Q: What does r²SCAN give for corundum-type In₂O₃?
A: The electron Fröhlich coupling constant α is 0.88, the large-polaron binding energy E_p (electrons) is 60.1 meV, the Fröhlich polaron mass for electrons is 0.224 m_0, the mode-averaged longitudinal polar-optical phonon energy is 68 meV, the high-frequency relative permittivity used in polaron modelling is 4.47 and the total (electronic + ionic) dielectric constant used for polaron modeling is 12.1.